DFT results

Q: What does r2SCAN+rVV10 give for Ag$_2$MnSnSe$_4$ (space group Pmn2$_1$, orthorhombic)?
A: The isochoric heat capacity (50 K) is 89.6 J/(mol K), the isochoric heat capacity (100 K) is 147.2 J/(mol K), the isochoric heat capacity (200 K) is 182.4 J/(mol K), the isochoric heat capacity (298 K) is 192.0 J/(mol K), the isochoric heat capacity (600 K) is 197.6 J/(mol K) and the isochoric heat capacity (1000 K) is 199.2 J/(mol K).

Task: estimate the r²SCAN result for AgRhSnS4 (space group Imma).
Answer: isochoric heat capacity (50 K) 38.5 J/(mol K), isochoric heat capacity (100 K) 86.1 J/(mol K), isochoric heat capacity (200 K) 138.6 J/(mol K), isochoric heat capacity (298 K) 156.8 J/(mol K), isochoric heat capacity (600 K) 170.1 J/(mol K) and isochoric heat capacity (1000 K) 172.9 J/(mol K)

Task: estimate the r2SCAN+rVV10 result for ZrSnF6 (space group P2/c).
Answer: isochoric heat capacity (50 K) 35.2 J/(mol K), isochoric heat capacity (100 K) 86.4 J/(mol K), isochoric heat capacity (200 K) 147.2 J/(mol K), isochoric heat capacity (298 K) 171.2 J/(mol K), isochoric heat capacity (600 K) 192.0 J/(mol K) and isochoric heat capacity (1000 K) 196.8 J/(mol K)

Task: estimate the r²SCAN result for K$_2$FeC$_4$O$_4$ (space group Fddd, orthorhombic).
Answer: isochoric heat capacity (50 K) 72 J/(mol K), isochoric heat capacity (100 K) 119 J/(mol K), isochoric heat capacity (200 K) 166 J/(mol K), isochoric heat capacity (298 K) 195 J/(mol K), isochoric heat capacity (600 K) 234 J/(mol K) and isochoric heat capacity (1000 K) 255 J/(mol K)

Q: What does r2SCAN+U give for BaTiF$_5$ (space group C2/c, monoclinic)?
A: The isochoric heat capacity (50 K) is 44.8 J/(mol K), the isochoric heat capacity (100 K) is 88.9 J/(mol K), the isochoric heat capacity (200 K) is 133.7 J/(mol K), the isochoric heat capacity (298 K) is 151.9 J/(mol K), the isochoric heat capacity (600 K) is 168.0 J/(mol K) and the isochoric heat capacity (1000 K) is 172.2 J/(mol K).

Task: estimate the r²SCAN result for ZrCo$_2$Si$_2$ (space group I4/mmm, tetragonal).
Answer: isochoric heat capacity (50 K) 13.0 J/(mol K), isochoric heat capacity (100 K) 46.5 J/(mol K), isochoric heat capacity (200 K) 88.5 J/(mol K), isochoric heat capacity (298 K) 105.5 J/(mol K), isochoric heat capacity (600 K) 119.5 J/(mol K) and isochoric heat capacity (1000 K) 122.5 J/(mol K)

Measurements on NaF (Fm-3m) find a heat capacity of 46.85 J/(mol K) (298 K).
Task: estimate the r²SCAN result for villiaumite (NaF).
Answer: isochoric heat capacity (50 K) 5.4 J/(mol K), isochoric heat capacity (100 K) 22.0 J/(mol K), isochoric heat capacity (200 K) 39.4 J/(mol K), isochoric heat capacity (298 K) 44.6 J/(mol K), isochoric heat capacity (600 K) 48.6 J/(mol K) and isochoric heat capacity (1000 K) 49.4 J/(mol K)

Q: What does r²SCAN give for Ba$_4$Ga$_6$O$_{12}$S (space group I$\bar{4}$3m, cubic)?
A: The isochoric heat capacity (50 K) is 126 J/(mol K), the isochoric heat capacity (100 K) is 251 J/(mol K), the isochoric heat capacity (200 K) is 389 J/(mol K), the isochoric heat capacity (298 K) is 458 J/(mol K), the isochoric heat capacity (600 K) is 536 J/(mol K) and the isochoric heat capacity (1000 K) is 559 J/(mol K).

Q: What does r2SCAN+rVV10 give for CsCl-type BaTe?
A: The isochoric heat capacity (50 K) is 34.4 J/(mol K), the isochoric heat capacity (100 K) is 45.2 J/(mol K), the isochoric heat capacity (200 K) is 48.6 J/(mol K), the isochoric heat capacity (298 K) is 49.4 J/(mol K), the isochoric heat capacity (600 K) is 49.8 J/(mol K) and the isochoric heat capacity (1000 K) is 49.8 J/(mol K).

Q: What does r2SCAN+U give for pyroxene NaGe$_2$VO$_6$?
A: The isochoric heat capacity (50 K) is 23 J/(mol K), the isochoric heat capacity (100 K) is 74 J/(mol K), the isochoric heat capacity (200 K) is 145 J/(mol K), the isochoric heat capacity (298 K) is 183 J/(mol K), the isochoric heat capacity (600 K) is 227 J/(mol K) and the isochoric heat capacity (1000 K) is 241 J/(mol K).

Task: estimate the r²SCAN result for CaRhO3 (space group Cmcm).
Answer: isochoric heat capacity (50 K) 8.5 J/(mol K), isochoric heat capacity (100 K) 33.0 J/(mol K), isochoric heat capacity (200 K) 75.0 J/(mol K), isochoric heat capacity (298 K) 96.5 J/(mol K), isochoric heat capacity (600 K) 116.5 J/(mol K) and isochoric heat capacity (1000 K) 121.5 J/(mol K)

Task: estimate the r²SCAN result for LaPdAs (space group P63/mmc).
Answer: isochoric heat capacity (50 K) 35.1 J/(mol K), isochoric heat capacity (100 K) 58.2 J/(mol K), isochoric heat capacity (200 K) 69.9 J/(mol K), isochoric heat capacity (298 K) 72.6 J/(mol K), isochoric heat capacity (600 K) 74.1 J/(mol K) and isochoric heat capacity (1000 K) 74.7 J/(mol K)

Q: What does r²SCAN give for ZrNF (space group P2$_1$/c, monoclinic)?
A: The isochoric heat capacity (50 K) is 7.2 J/(mol K), the isochoric heat capacity (100 K) is 24.0 J/(mol K), the isochoric heat capacity (200 K) is 46.8 J/(mol K), the isochoric heat capacity (298 K) is 57.9 J/(mol K), the isochoric heat capacity (600 K) is 69.6 J/(mol K) and the isochoric heat capacity (1000 K) is 72.9 J/(mol K).

Task: estimate the r²SCAN result for LaCo$_2$Ge$_2$ (space group I4/mmm, tetragonal).
Answer: isochoric heat capacity (50 K) 34.0 J/(mol K), isochoric heat capacity (100 K) 78.0 J/(mol K), isochoric heat capacity (200 K) 109.0 J/(mol K), isochoric heat capacity (298 K) 117.0 J/(mol K), isochoric heat capacity (600 K) 123.0 J/(mol K) and isochoric heat capacity (1000 K) 124.0 J/(mol K)

Task: estimate the r2SCAN+U result for Sr3MgCoO6 (space group C2/c).
Answer: isochoric heat capacity (50 K) 29 J/(mol K), isochoric heat capacity (100 K) 92 J/(mol K), isochoric heat capacity (200 K) 180 J/(mol K), isochoric heat capacity (298 K) 222 J/(mol K), isochoric heat capacity (600 K) 260 J/(mol K) and isochoric heat capacity (1000 K) 268 J/(mol K)

Q: What does r²SCAN give for LiClO$_4$·H$_2$O (space group C2/c, monoclinic)?
A: The isochoric heat capacity (50 K) is 28.8 J/(mol K), the isochoric heat capacity (100 K) is 63.0 J/(mol K), the isochoric heat capacity (200 K) is 105.3 J/(mol K), the isochoric heat capacity (298 K) is 133.2 J/(mol K), the isochoric heat capacity (600 K) is 176.4 J/(mol K) and the isochoric heat capacity (1000 K) is 197.1 J/(mol K).

Q: What does r²SCAN give for Sr3CaSn4O12 (space group Pm)?
A: The isochoric heat capacity (50 K) is 64 J/(mol K), the isochoric heat capacity (100 K) is 184 J/(mol K), the isochoric heat capacity (200 K) is 332 J/(mol K), the isochoric heat capacity (298 K) is 400 J/(mol K), the isochoric heat capacity (600 K) is 470 J/(mol K) and the isochoric heat capacity (1000 K) is 488 J/(mol K).

Task: estimate the r²SCAN result for Cu$_6$SnWSe$_8$ (space group F$\bar{4}$3m, cubic).
Answer: isochoric heat capacity (50 K) 139 J/(mol K), isochoric heat capacity (100 K) 270 J/(mol K), isochoric heat capacity (200 K) 357 J/(mol K), isochoric heat capacity (298 K) 379 J/(mol K), isochoric heat capacity (600 K) 394 J/(mol K) and isochoric heat capacity (1000 K) 397 J/(mol K)

Q: What does r2SCAN+rVV10 give for Zn$_2$Sn$_2$SbAs$_3$ (space group C2, monoclinic)?
A: The isochoric heat capacity (50 K) is 70.4 J/(mol K), the isochoric heat capacity (100 K) is 134.4 J/(mol K), the isochoric heat capacity (200 K) is 178.4 J/(mol K), the isochoric heat capacity (298 K) is 189.6 J/(mol K), the isochoric heat capacity (600 K) is 196.8 J/(mol K) and the isochoric heat capacity (1000 K) is 198.4 J/(mol K).

Q: What does r²SCAN give for YCuZrS4 (space group Imma)?
A: The isochoric heat capacity (50 K) is 40.6 J/(mol K), the isochoric heat capacity (100 K) is 95.2 J/(mol K), the isochoric heat capacity (200 K) is 144.9 J/(mol K), the isochoric heat capacity (298 K) is 159.6 J/(mol K), the isochoric heat capacity (600 K) is 170.8 J/(mol K) and the isochoric heat capacity (1000 K) is 172.9 J/(mol K).

Task: estimate the r²SCAN result for ZrTaC$_2$ (space group R$\bar{3}$m, rhombohedral).
Answer: isochoric heat capacity (50 K) 11.2 J/(mol K), isochoric heat capacity (100 K) 31.2 J/(mol K), isochoric heat capacity (200 K) 57.6 J/(mol K), isochoric heat capacity (298 K) 74.0 J/(mol K), isochoric heat capacity (600 K) 91.6 J/(mol K) and isochoric heat capacity (1000 K) 96.8 J/(mol K)

Task: estimate the r²SCAN result for NaAg$_3$S$_2$ (space group Fd$\bar{3}$m, cubic).
Answer: isochoric heat capacity (50 K) 70.8 J/(mol K), isochoric heat capacity (100 K) 108.6 J/(mol K), isochoric heat capacity (200 K) 135.6 J/(mol K), isochoric heat capacity (298 K) 142.8 J/(mol K), isochoric heat capacity (600 K) 147.6 J/(mol K) and isochoric heat capacity (1000 K) 148.8 J/(mol K)

Q: What does r²SCAN give for YbHCl (space group P4/nmm, tetragonal)?
A: The isochoric heat capacity (50 K) is 20.4 J/(mol K), the isochoric heat capacity (100 K) is 36.9 J/(mol K), the isochoric heat capacity (200 K) is 47.1 J/(mol K), the isochoric heat capacity (298 K) is 53.1 J/(mol K), the isochoric heat capacity (600 K) is 65.4 J/(mol K) and the isochoric heat capacity (1000 K) is 70.8 J/(mol K).

Task: estimate the r²SCAN result for CaMg$_2$CrN$_4$ (space group Pmn2$_1$, orthorhombic).
Answer: isochoric heat capacity (50 K) 14.4 J/(mol K), isochoric heat capacity (100 K) 48.0 J/(mol K), isochoric heat capacity (200 K) 107.2 J/(mol K), isochoric heat capacity (298 K) 141.6 J/(mol K), isochoric heat capacity (600 K) 180.8 J/(mol K) and isochoric heat capacity (1000 K) 192.0 J/(mol K)

Q: What does r²SCAN give for GaCr$_3$TiSe$_8$ (space group R3m, rhombohedral)?
A: The isochoric heat capacity (50 K) is 83 J/(mol K), the isochoric heat capacity (100 K) is 195 J/(mol K), the isochoric heat capacity (200 K) is 280 J/(mol K), the isochoric heat capacity (298 K) is 303 J/(mol K), the isochoric heat capacity (600 K) is 318 J/(mol K) and the isochoric heat capacity (1000 K) is 322 J/(mol K).

Q: What does r²SCAN give for BaRhSbO$_6$ (space group P312, trigonal)?
A: The isochoric heat capacity (50 K) is 36.0 J/(mol K), the isochoric heat capacity (100 K) is 76.5 J/(mol K), the isochoric heat capacity (200 K) is 135.9 J/(mol K), the isochoric heat capacity (298 K) is 171.0 J/(mol K), the isochoric heat capacity (600 K) is 207.9 J/(mol K) and the isochoric heat capacity (1000 K) is 218.7 J/(mol K).

Q: What does r2SCAN+rVV10 give for Ba₂MnScTe₅ (space group Cmc2₁, #36)?
A: The isochoric heat capacity (50 K) is 122.4 J/(mol K), the isochoric heat capacity (100 K) is 183.6 J/(mol K), the isochoric heat capacity (200 K) is 212.4 J/(mol K), the isochoric heat capacity (298 K) is 218.7 J/(mol K), the isochoric heat capacity (600 K) is 223.2 J/(mol K) and the isochoric heat capacity (1000 K) is 224.1 J/(mol K).

Task: estimate the r²SCAN result for BaAgSF (space group P4/nmm, tetragonal).
Answer: isochoric heat capacity (50 K) 38.4 J/(mol K), isochoric heat capacity (100 K) 68.4 J/(mol K), isochoric heat capacity (200 K) 89.2 J/(mol K), isochoric heat capacity (298 K) 94.8 J/(mol K), isochoric heat capacity (600 K) 98.4 J/(mol K) and isochoric heat capacity (1000 K) 99.2 J/(mol K)

Task: estimate the r²SCAN result for BaAg$_2$VS$_4$ (space group I222, orthorhombic).
Answer: isochoric heat capacity (50 K) 82.4 J/(mol K), isochoric heat capacity (100 K) 131.2 J/(mol K), isochoric heat capacity (200 K) 172.0 J/(mol K), isochoric heat capacity (298 K) 185.6 J/(mol K), isochoric heat capacity (600 K) 196.0 J/(mol K) and isochoric heat capacity (1000 K) 198.4 J/(mol K)

Q: What does r²SCAN give for CuAlTiS4 (space group Imma)?
A: The isochoric heat capacity (50 K) is 29.4 J/(mol K), the isochoric heat capacity (100 K) is 80.5 J/(mol K), the isochoric heat capacity (200 K) is 135.8 J/(mol K), the isochoric heat capacity (298 K) is 154.7 J/(mol K), the isochoric heat capacity (600 K) is 169.4 J/(mol K) and the isochoric heat capacity (1000 K) is 172.9 J/(mol K).

Q: What does r²SCAN give for AgTeF$_6$ (space group Fm$\bar{3}$m, cubic)?
A: The isochoric heat capacity (50 K) is 68.8 J/(mol K), the isochoric heat capacity (100 K) is 120.8 J/(mol K), the isochoric heat capacity (200 K) is 164.0 J/(mol K), the isochoric heat capacity (298 K) is 180.8 J/(mol K), the isochoric heat capacity (600 K) is 194.4 J/(mol K) and the isochoric heat capacity (1000 K) is 197.6 J/(mol K).

Task: estimate the r2SCAN+U result for SrLaMo$_2$O$_8$ (space group I$\bar{4}$, tetragonal).
Answer: isochoric heat capacity (50 K) 49 J/(mol K), isochoric heat capacity (100 K) 118 J/(mol K), isochoric heat capacity (200 K) 194 J/(mol K), isochoric heat capacity (298 K) 232 J/(mol K), isochoric heat capacity (600 K) 276 J/(mol K) and isochoric heat capacity (1000 K) 290 J/(mol K)